When Pt3Ge(112)/lanthanum disilicate (011) is calculated with r2SCAN+rVV10 (remark: this method failed a lab check: work of separation), the interfacial work of separation is 1.32 J/m2.

When dinickel germanide (101)/BaMg2P2(0001) is calculated with r2SCAN+rVV10 (remark: this method failed a lab check: work of separation), the interfacial work of separation is 1.50 J/m2.

When magnesium diboride (10-10)/silver indium sulfide (101) is calculated with r2SCAN+rVV10 (remark: this method failed a lab check: work of separation), the interfacial work of separation is 1.47 J/m2.

We ran r2SCAN+rVV10 on lithium orthotantalate (010)/barium stannate (100), fit 2 and found that its interfacial work of separation is 1.99 J/m2, its shortest distance across the interface is 2.06 Å and its potential step due to the interface dipole is -0.0373 eV.

When Fd-3m YPt2(110) on Pm-3m TbHg(110) is calculated with r2SCAN+rVV10, the interfacial work of separation is 3.14 J/m2, the shortest distance across the interface is 2.72 Å and the junction contact potential is 0.85 eV.

When tungsten disilicide (110)/hexagonal gallium nitride (11-20), fit 2 is calculated with r2SCAN+rVV10 (remark: this method failed a lab check: work of separation), the interfacial work of separation is 2.05 J/m2.

When zinc diselenide (110)/aluminum antimonide (110), fit 2 is calculated with r2SCAN+rVV10, the interfacial work of separation is 0.963 J/m2, the shortest distance across the interface is 2.47 Å and the potential step due to the interface dipole is -0.149 eV.

When Pm-3n V3Si(110) on I-42d AgGaSe2(110) is calculated with r2SCAN+rVV10 (remark: this method failed a lab check: work of separation), the interfacial work of separation is 2.86 J/m2.